First-principles data

tetragonal SrCa₄Mg (P4/mmm, no. 123) was studied in SevenNet-0 (machine-learned potential), where its cell volume V (6 atoms) equals 244.1 Å³ and its volume per atom equals 40.68 Å³.
Within r2SCAN+rVV10, orthorhombic KBBr₄ (Pmn2₁, no. 31) is found to have a cell volume V of 364.8 Å³ and a number of formula units Z of 2.
monoclinic bismuth metasilicate (Bi₂SiO₅) (C2/c, no. 15) was studied in DFT-r2SCAN, where its cell volume V equals 491.8 Å³, its number of atoms in the cell equals 32 and its volume per atom equals 15.37 Å³.
39R-silicon carbide was studied in PET-OMAD-S (machine-learned potential), where its cell volume V (hexagonal axes, Z = 39) equals 807.2 Å³.
trigonal PtTi₂S₃Se₃ (P3m1, no. 156) was studied in SCAN+rVV10, where its cell volume V equals 186.6 Å³, its number of formula units Z equals 1 and its volume per atom equals 20.73 Å³.
Within DFT-r2SCAN, trigonal K₂FeS₂F (P3̄m1, no. 164) is found to have a cell volume V of 242.9 Å³ and a number of atoms in the cell of 12.
tetragonal CuIn₃P₂Te₂ (P4̄m2, no. 115) was studied in DFT-r2SCAN, where its cell volume V (Z = 1) equals 223.5 Å³.
hexagonal RbYHg₄ (P6/mmm, no. 191) was studied in DFT-r2SCAN, where its cell volume V (Z = 1) equals 179.5 Å³ and its volume per atom equals 29.91 Å³.